Calculated properties

According to r²SCAN + spin-orbit coupling, CaAg4F6 (P1) (remark: The undoped crystal's own electrons and holes change the coefficient by 10 μV/K or more up to 10¹⁸ per cm³ at 600 K and up to 10¹⁹ at 900 K, and the second set's often at heavier doping and lower temperature too. Those values, of which some even have their sign reversed, hang on the gap, and on giving electrons and holes the same relaxation time. r2SCAN usually makes a gap too narrow. HSE06 gives these bands a gap of 2.35 eV; The holes are so heavy that they may hop rather than move in bands, which the calculation assumes) has a undoped carriers of each sign (600 K) of 1.4e+16 per cm³ and a undoped carriers of each sign (900 K) of 7.2e+17 per cm³.